| compound | space group | theory | compression modulus [GPa] | measured |
|---|---|---|---|---|
| Al2SnTe | I-42d | PBEsol | 45 | - |
| YHTe2 | P21/m, monoclinic | rVV10 | 23 | - |
| orthorhombic LaYO3 | - | r2SCAN | 144 | - |
| CaLaCo4Ge4 | P4/mmm, tetragonal | PET-OMat-S (machine-learned potential) | 98 | - |
| CsNa2BO3 | Pmmn, orthorhombic | r2SCAN | 54 | - |
| LiCu3Co6O12 | P-31m, trigonal | r2SCAN | 106 | - |
| EuSe | Pm-3m, cubic | r2SCAN+rVV10 | 54 | EuSe (cubic, Fm-3m): bulk modulus = 53 GPa |
| Ru2P | Fm-3m, cubic | r2SCAN | 265 | - |
| CdZrPbO5 | P-1 | PBEsol | 141 | - |
| Ti5NbIr2 | P-4m2, tetragonal | r2SCAN | 186 | - |
| orthorhombic NdMnO3 | - | r2SCAN+U | 152 | - |
| LiRhS2 | P-3m1, trigonal | SOGGA | 78 | - |